According to r2SCAN+rVV10, monoclinic KWOF5 (Cm) has a net moment of 0.00 μB/formula unit.
According to r2SCAN+rVV10, trigonal MgIr2Ga2 (P-3m1) has a net moment of 0.00 μB/formula unit.
According to r2SCAN+U, trigonal RbCaCeBr6 (P-31c) has a net moment of 1.00 μB/formula unit.
At the DFT-LDA level, cubic Fe3As (Pm-3m) shows a net moment of 7.10 μB/formula unit.
At the r2SCAN+U level, orthorhombic BaFeSi3O9 (Ama2) shows a net moment of 0.00 μB/formula unit.
At the r2SCAN meta-GGA level, hexagonal Ba4Nb3O12 (P6_3mc) (remark: the magnetic order is undecided) shows a net moment of 1.00 μB/formula unit.
According to r2SCAN meta-GGA, triclinic Ag5V2O8 (P1) has a net moment of 0.00 μB/formula unit.
At the r2SCAN meta-GGA level, cubic MgZrPd2 (Fm-3m) shows a net moment of 0.00 μB/formula unit.
At the HSE06 hybrid DFT level, Sr2OsBiO6 (R-3) (remark: another spin order may be lower) shows a net moment of 3.0 μB/formula unit.
At the r2SCAN meta-GGA level, orthorhombic ScNbO3 (Pbca) shows a net moment of 0.00 μB/formula unit.
At the r2SCAN meta-GGA level, orthorhombic Cd4ZnS5 (Cmc2_1) shows a net moment of 0.00 μB/formula unit.
At the r2SCAN meta-GGA level, tetragonal OsGa2Ge (P4_2/mnm) shows a net moment of 0.00 μB/formula unit.
At the r2SCAN+SOC level, hexagonal Gd2Ni2GeSi (P-6m2) (remark: another spin order may be lower) shows a net moment of 15.06 μB/formula unit.
At the mBEEF level, orthorhombic NiIrCo2 (F222) (remark: another spin order may be lower) shows a net moment of 5.39 μB/formula unit.
At the r2SCAN+rVV10 level, triclinic Cs2C14As3 (P-1) shows a net moment of 0.34 μB/formula unit.
At the r2SCAN meta-GGA level, monoclinic Ca2(CN2)Cl2 (C2/m) shows a net moment of 0.00 μB/formula unit.